{"formula": "Br2GePr2", "sg": "P-3m1, no. 164", "xc": "DFT-HSE06", "remark": "4f levels left out", "calculated smallest direct gap [eV]": 0.72}
{"formula": "AuCr2V3", "sg": "P4/mmm, no. 123", "xc": "DFT-r2SCAN", "V 3d PDOS per atom integrated over occupied states": 3.9, "V 3d-band center vs. E_F (occupied states) [eV]": -1.70, "Cr 3d PDOS per atom integrated over occupied states": 5.2, "Cr 3d-band center vs. E_F (occupied states) [eV]": -1.82, "Au 5d PDOS per atom integrated over occupied states": 9.6, "Au 5d-band center vs. E_F (occupied states) [eV]": -5.54}
{"formula": "O5UV", "sg": "Pbcm, no. 57", "expt.": "density = 6.71 g/cm³ (single crystal, X-ray diffraction)", "xc": "r2SCAN+U", "modulus of rigidity (G) [GPa]": 68.7, "elastic modulus [GPa]": 181, "Poisson's ratio ν": 0.32, "density [g/cc]": 6.63, "B [GPa]": 162, "universal anisotropic index": 2.3}
{"formula": "B6Hf2Ta", "sg": "P6/mmm, no. 191", "xc": "DFT-r2SCAN", "smallest boron–boron separation d_min [angstrom]": 1.79, "shortest Ta–B distance [angstrom]": 2.47, "shortest Hf–B distance [angstrom]": 2.49}
{"formula": "B3Cd4O10Yb", "sg": "Cm, no. 8", "xc": "DFT-r2SCAN", "valence-band effective DOS at room temperature [cm^-3]": 5.6e+20, "VB1–VB2 splitting in the spin channel of the VBM [eV]": 0.00, "energy distance to the opposite-spin VBM [eV]": 0.01}
{"formula": "AuSb", "sg": "Fm-3m, no. 225", "case": "(110) face, 6.0 Å slab", "xc": "HSE12s", "calculated VBM–CBM gap [eV]": 0.0}
{"formula": "Nb5OPt3", "sg": "P6_3/mcm, no. 193", "case": "(10-10) face", "xc": "DFT-r2SCAN", "adsorption energy E_ads of F at the r2SCAN level [eV]": -2.462}
{"formula": "SrRuVO6", "sg": "P3", "xc": "DFT-r2SCAN", "cell volume per atom [A^3/atom]": 13}
{"formula": "AlPd2Y", "sg": "P6_3/mmc, no. 194", "case": "under 12 GPa", "xc": "optB86b-vdW", "calculated VBM–CBM gap [eV]": 0.0}
{"formula": "AgH3C5O3S", "sg": "P-1, no. 2", "case": "p-type conduction", "xc": "r2SCAN + SOC", "Seebeck coefficient at room temperature and a carrier concentration of 1e+18 cm⁻³ [μV/K]": 659, "Seebeck coefficient at room temperature and a carrier concentration of 1e+19 cm⁻³ [μV/K]": 461, "Seebeck coefficient at room temperature and a carrier concentration of 1e+20 cm⁻³ [μV/K]": 268, "Seebeck coefficient at room temperature and a carrier concentration of 1e+21 cm⁻³ [μV/K]": 104}
{"formula": "PbPd5Si", "sg": "P4/mmm, no. 123", "xc": "DFT-r2SCAN", "Pd 4d PDOS at E_F (states/eV/Pd atom)": 0.082, "Pb 6s PDOS at E_F (states/eV/Pb atom)": 0.043, "Pb 6p PDOS at E_F (states/eV/Pb atom)": 0.23, "Si 3p PDOS at E_F (states/eV/Si atom)": 0.17}
{"formula": "K3Sc(PO4)2", "sg": "P-3", "xc": "DFT-r2SCAN", "principal component of the electric field gradient at the phosphorus site [×10²¹ V/m²]": -2.70, "asymmetry parameter of the electric field gradient at P": 0.22}
{"formula": "BaBi2O6", "sg": "P-31m, no. 162", "case": "tin replacing bismuth", "xc": "r2SCAN with HSE06 band edges", "transition level ε(-/0) measured from the VBM [eV]": 1.48, "transition level ε(-/0) measured down from the CBM [eV]": 1.34}
{"formula": "C18H18N4NiO6", "sg": "P-1", "xc": "r2SCAN+rVV10", "bulk modulus B_0 [GPa]": 23}
{"formula": "CaSe4Sr3", "sg": "P4/mmm, no. 123", "xc": "r2SCAN+rVV10", "electron band mass [m_e]": 0.40}
{"formula": "BaS3Sr2", "sg": "P-3m1, no. 164", "xc": "DFT-r2SCAN", "formation energy [eV/atom]": -2.4}
{"formula": "La2O5Ti", "sg": "Pnma, no. 62", "case": "aluminum replacing titanium, Δμ at the growth limit of lowest defect ΔH_f", "xc": "r2SCAN with HSE06 band edges", "E_form at the VBM (q = +2) [eV]": -0.71, "E_form at the VBM (q = -1) [eV]": 2.59}
{"formula": "γ′-O5V2", "case": "(100) face", "xc": "DFT-r2SCAN", "ΔE_NH3* (r2SCAN) [eV]": -1.07}
{"formula": "P63/m Si3N4(10-10) on F-43m AlAs(110)", "xc": "r2SCAN+rVV10 with HSE06 band edges", "valence band step from AlAs to Si3N4 [eV]": -0.736, "conduction band step from AlAs to Si3N4 [eV]": 3.07}
{"formula": "IrO6Sc2", "sg": "P321, no. 150", "case": "double counting: following, bands: r2scan, kelvin: 600", "xc": "r2SCAN+DMFT at 600 K", "magnetic-ion contribution to the states at the poorer edge of the DMFT gap (0 if there is no gap or a wide band sets it) [%]": 0.00}
{"formula": "AsCFeLi2O7", "sg": "P2_1/m, no. 11", "xc": "r2SCAN+U", "average Bader volume of Li [Å^3]": 3.6, "average Bader volume of Fe [Å^3]": 7.9, "average Bader volume of C [Å^3]": 3.5, "average Bader volume of As [Å^3]": 7.5, "average Bader volume of O [Å^3]": 16.2}
{"formula": "BaGa4O7", "sg": "P6_3/m, no. 176", "case": "evaluated at temperature T = 600 K", "xc": "DFT-r2SCAN", "lattice thermal conductivity (k_L) [W/(m·K)]": 3.0, "κ_L (isotopically pure) [W/(m·K)]": 3.0, "κ_lat (grain size 100 nm) [W/(m·K)]": 2.3, "lattice thermal diffusivity [mm²/s]": 1.0, "C_V/V [MJ/(m³ K)]": 3.00, "heat-capacity-weighted phonon–phonon linewidth in per cent of frequency": 4.3}
{"formula": "Au5InMg4", "sg": "P4/mmm, no. 123", "xc": "DFT-r2SCAN", "Au 5d PDOS per atom integrated over occupied states": 9.8, "Au 5d-band center vs. E_F (occupied states) [eV]": -5.05, "In 5s PDOS per atom integrated over occupied states": 1.3, "In 5s-band center vs. E_F (occupied states) [eV]": -5.54, "In 5p PDOS per atom integrated over occupied states": 2.4, "In 5p-band center vs. E_F (occupied states) [eV]": -4.05}
{"formula": "La2MgSi3Zn4", "sg": "P-4m2, no. 115", "xc": "DFT-r2SCAN", "ρλ along the worst axis [×10⁻¹⁶ Ω m²]": 46.9}
{"formula": "GaIrRhTa", "sg": "I-4m2, no. 119", "xc": "DFT-r2SCAN", "principal component of the electric field gradient at the gallium site [×10²¹ V/m²]": 2.77, "asymmetry parameter of the electric field gradient at Ga": 0.00, "magnitude of the Ga quadrupole coupling constant [MHz]": 11.4, "highest pure quadrupole resonance frequency of gallium [MHz]": 5.72}
{"formula": "Ni2Rh3V4", "sg": "C2/m, no. 12", "xc": "DFT-r2SCAN", "principal component of the electric field gradient at the nickel site [×10²¹ V/m²]": 1.85, "asymmetry parameter of the electric field gradient at Ni": 0.17, "magnitude of the Ni quadrupole coupling constant [MHz]": 7.25, "highest pure quadrupole resonance frequency of nickel [MHz]": 3.64}
{"formula": "CsLiOsO4", "sg": "I-4", "xc": "r2SCAN+D3(BJ)", "remark": "doubtful", "average electronic part of the relative permittivity": 2.777, "static refractive index n(0) averaged over directions": 1.667}
{"formula": "MnIrO4", "sg": "Pnc2", "xc": "DFT-HSE06", "largest magnitude of the magnetisation integrated over one Mn-centred atomic sphere [μ_B]": 2.84, "largest magnitude of the magnetisation integrated over one Ir-centred atomic sphere [μ_B]": 0.51, "largest magnitude of the magnetisation integrated over one O-centred atomic sphere [μ_B]": 0.14}
{"formula": "BHf", "sg": "Cmcm, no. 63", "xc": "DFT-r2SCAN", "r2SCAN logarithmically averaged phonon energy ħω_log [meV]": 25.4, "λ_L (clean limit, r2SCAN) [nm]": 45, "coherence length ξ of the defect-free superconductor calculated with the r2SCAN functional [nm]": 3082, "λ⟨ω²⟩ (r2SCAN) [meV²]": 511}
{"formula": "BiLi2LuTe4", "sg": "P2/m, no. 10", "xc": "PET-MAD-S 1.6 (machine-learned potential)", "min. optical phonon freq. at Γ (imag. as negative) [cm-1]": 29.54}
{"formula": "MoNbO6Sr2", "sg": "C2/m, no. 12", "case": "spin-paired calculation", "xc": "r2SCAN+rVV10", "formation energy [eV/atom]": -2.9}
{"formula": "Ge5Sn", "sg": "P6_3mc, no. 186", "xc": "DFT-r2SCAN", "formation energy [eV/atom]": 0.1}